DFT results

| Crystal | Space group | Functional | Curie point with 4f moments omitted [K] | TMF (4f moments excluded) [K] | Curie–Weiss temperature excluding 4f moments [K] | Magnon energy bandwidth [meV] |
|---|---|---|---|---|---|---|
| tetragonal PrFe2Ge2 | I4/mmm, No. 139 | r²SCAN | 839 | 1350 | 1350 | 569 |